Calculated properties

compound	symmetry	system	functional	remark	result
GeMg2O6Zr	#146	-	HLE17	doubtful	directionally averaged hole effective mass (harmonic mean) 3.214 m_e
CsPZn	#187	-	PBEsol+D3(BJ)+SOC	-	directionally averaged hole effective mass (harmonic mean) 0.237 m_e
Mg2ZnSe2Te	I-4m2	-	GGA-PBEsol	-	directionally averaged hole effective mass (harmonic mean) 0.664 m_e; Hill-averaged shear modulus G_H 15.60 GPa; Young's modulus (Voigt–Reuss–Hill average) 42.19 GPa; elastic stiffness constant C11 75.83 GPa; elastic stiffness constant C12 25.71 GPa
Rb2GeClBr5	I4mm	+2.4% biaxial strain in the (001) plane	r²SCAN	doubtful	directionally averaged hole effective mass (harmonic mean) 1.240 m_e